We ran SCAN on ordered SnSb₀.₂₅As₀.₇₅ (Pm3̄m) (remark: doubtful: it includes the strain energy of another functional's geometry) and found that its mixing energy relative to SnAs and SnSb in the Fm3̄m structure is 33.90 meV/atom.